Task: estimate the r2SCAN result for As2BaRuTa [I-4m2].
Answer: permittivity at 633 nm (ε1) 6.9 and permittivity at 633 nm (ε2) 9.6

Task: estimate the r2SCAN result for AgCu2Mg2Zn5 [P4/mbm].
Answer: permittivity at 633 nm (ε1) -28 and permittivity at 633 nm (ε2) 18

Q: What does r2SCAN give for GeNb3Si2Ti3 [P-62m]?
A: The permittivity at 633 nm (ε1) is -3.7 and the permittivity at 633 nm (ε2) is 30.

Task: estimate the r2SCAN+U result for orthorhombic CaFeO3.
Answer: permittivity at 633 nm (ε1) 3.9 and permittivity at 633 nm (ε2) 4.7

Q: What does r2SCAN+rVV10 give for C24H24F6PS16 [P-1]?
A: The permittivity at 633 nm (ε1) is 4.0 and the permittivity at 633 nm (ε2) is 0.23.

Q: What does r2SCAN give for AgAl4Ge3La2 [P-4m2]?
A: The permittivity at 633 nm (ε1) is -8.1 and the permittivity at 633 nm (ε2) is 22.

Q: What does r2SCAN give for CuFePdRh [F-43m]?
A: The permittivity at 633 nm (ε1) is -2.0 and the permittivity at 633 nm (ε2) is 40.

Task: estimate the r2SCAN result for Bi4Ni3 [C2/m].
Answer: permittivity at 633 nm (ε1) -9.4 and permittivity at 633 nm (ε2) 21